Crystal  Space group  System  Functional  Remark  Result  experiment
double perovskite barium magnesium tungstate  Fm-3m, no. 225  conduction electrons  r2SCAN with spin–orbit coupling  -  Seebeck coefficient at 300 K and a carrier concentration of 1e+18 cm⁻³ -640 μV K⁻¹; Seebeck coefficient at 300 K and a carrier concentration of 1e+19 cm⁻³ -442 μV K⁻¹; Seebeck coefficient at 300 K and a carrier concentration of 1e+20 cm⁻³ -249 μV K⁻¹; Seebeck coefficient at 300 K and a carrier concentration of 1e+21 cm⁻³ -93 μV K⁻¹  -
cubic Pt3Bi2Se2  I213, no. 199  -  r²SCAN  -  intraband plasma frequency 3.19 eV; rms electron group velocity at E_F 6.37 ×10⁵ m/s; ρ_0λ product 32.7 ×10⁻¹⁶ Ω m²  -
Ba2Sb3  Immm  -  r2SCAN+rVV10  -  cell volume per atom 35.7 Å³ per atom  -
tetragonal Ba2Au3InAl4  P-4m2, no. 115  -  r²SCAN  -  ⟨q_Bader⟩(Ba) 1.24 e; ⟨q_Bader⟩(Au) -2.20 e; ⟨q_Bader⟩(In) -0.57 e; ⟨q_Bader⟩(Al) 1.17 e  -
CaCo2SiSb  I4mm  +1.2% biaxial strain in the (001) plane  HSE  -  min. optical phonon freq. at Γ (imag. as negative) 165.7 cm^-1  -
rhombohedral Ba4MgIn2  R-3m, no. 166  -  r²SCAN  -  shear modulus G 9.8 GPa; elastic modulus 24.8 GPa; Poisson's ratio (μ) 0.26; mass density 4.31 g cm⁻³; modulus of hydrostatic compression 17.5 GPa; universal anisotropic index 0.72  -
monoclinic BeCu2BrCl3  Cm, no. 8  -  r²SCAN  -  average electronic part of the relative permittivity 3.603; zero-frequency electronic refractive index (directional average) 1.898  -
CsAgHfCl6  P-31c  -  HSE  -  theoretical band-gap energy 4.43 eV  -
monoclinic Sr2Bi2O2Te3  C2/m, no. 12  -  HSE  without LO-TO splitting  highest phonon wavenumber at q = 0 (without LO–TO splitting) 524 cm^-1  -
triclinic WRu2  P-1, no. 2  -  GGA-PBEsol  -  DOS within ~0.2 eV of E_F 0.753 states/eV per atom; Voigt–Reuss–Hill shear modulus 118.0 GPa; E_VRH 315.0 GPa; Poisson's ratio (Voigt–Reuss–Hill average) 0.335; polycrystalline longitudinal sound velocity 5.644 km/s; transverse sound velocity v_t of the polycrystalline aggregate 2.813 km/s  -
Fr4ZnAs2  R-3m  -  HSE  -  theoretical band-gap energy 0.74 eV  -
orthorhombic KInMo2O8  Pnma, no. 62  -  r²SCAN  elastically unstable  stiffness matrix element C11 30.9 GPa; stiffness matrix element C12 29.1 GPa; stiffness matrix element C13 -6.0 GPa; stiffness matrix element C22 108 GPa; stiffness matrix element C23 16.7 GPa; stiffness matrix element C33 39.9 GPa  -
monoclinic Cs3NaTh2S6  C2/m, no. 12  -  r2SCAN+rVV10  -  shortest Th–S bond length 2.80 Å; shortest Na–S bond length 2.98 Å; shortest Cs–S bond length 3.40 Å  -
HP3-silicon(IV) sulfide  -  -  r2SCAN+rVV10  -  heat of formation -0.75 eV per atom  SiS2 (Ibam): formation enthalpy = -250.6 kJ/mol (298 K)
orthorhombic Sc4ZrN5(001)  Immm, no. 71  a half layer of ZrN termination above ScN  r²SCAN  -  surface energy γ 2.18 J m⁻²  -
cubic LiTl2MoF6  Fm-3m, no. 225  -  r2SCAN+U  -  energy above the ground-state hull 0.0 meV/atom; mass density 7.11 g cm⁻³; ΔH_f (incl. SOC) -2.532 eV per atom  -